r2SCAN predicts that Ru-99 Mossbauer data on F5KORb2Ru [#107] has an isomer shift against Ru metal (Ru) of -0.43 mm/s, a quadrupole coupling (Ru) of 0.48 mm/s, a field gradient Vzz (Ru) of 6.26 ×10²¹ V/m² and a field gradient's asymmetry (Ru) of 0.00.

r2SCAN predicts that Ru-99 Mossbauer data on BaIn2MgRu [#123] has an isomer shift against Ru metal (Ru) of -0.42 mm/s and a quadrupole coupling (Ru) of 0.03 mm/s.